alpha-tin (Fd-3m) was studied in PBE, where its unit cell volume equals 294.5 Å³ and its number of atoms in the cell equals 8.
hexagonal Lu2TlC (P63/mmc) was studied in r2SCAN, where its unit cell volume (Z = 2) equals 167.9 Å³.
Ac2Ge2O7 (P212121) was studied in r2SCAN, where its unit cell volume (Z = 4) equals 713.7 Å³.
Within r2SCAN, Ce2CoIn8 (P4/mmm) is found to have a unit cell volume of 265.4 Å³ and a number of formula units Z of 1.
Within r2SCAN, cubic AgRuO3 (Fd-3m) is found to have a unit cell volume (80 atoms) of 1030 Å³ and a volume per atom of 12.88 Å³.
orthorhombic FeSnPb (Ima2) was studied in MACE-MPA-0 (machine-learned potential), where its unit cell volume (12 atoms) equals 251.4 Å³.
Within r2SCAN, rhombohedral Sc4TaN5 (R-3m) is found to have a unit cell volume (hexagonal axes) of 333.6 Å³ and a number of formula units Z of 3.
Within PBEsol, tetragonal potassium pentafluoromanganate(III) (K2MnF5) (P4/mmm) (remark: not the ground state) is found to have a unit cell volume of 135.8 Å³, a number of atoms in the cell of 8 and a volume per atom of 16.97 Å³.
orthorhombic tellurium (Te) (Cmmm) was studied in LDA, where its unit cell volume equals 61.56 Å³, its number of atoms in the cell equals 2 and its volume per atom equals 30.78 Å³.
trigonal BaMo2As2 (P-3m1) was studied in r2SCAN, where its unit cell volume (Z = 1) equals 117.0 Å³ and its volume per atom equals 23.40 Å³.
Within PBEsol, MgZr2ScRu2 (I4/mmm) is found to have a unit cell volume (24 atoms) of 444.0 Å³.
Within HSE06, 1T-cobalt ditelluride is found to have a unit cell volume of 68.08 Å³ and a number of atoms in the cell of 3.
Within SG4, K2NiF4-type Ca2SiO4 (I4/mmm) is found to have a unit cell volume of 147.8 Å³ and a number of atoms in the cell of 14.
trigonal Hf4Mo2BN (P-3m1) was studied in PET-OMat-S (machine-learned potential), where its unit cell volume (Z = 1) equals 128.5 Å³ and its volume per atom equals 16.06 Å³.
Rb4Sb2O5 (C2/m) was studied in r2SCAN, where its unit cell volume (22 atoms) equals 526.5 Å³ and its volume per atom equals 23.93 Å³.
monoclinic ordered Mg0.25Cd0.25Zn0.5O (Pm) was studied in r2SCAN, where its unit cell volume (8 atoms) equals 102.6 Å³.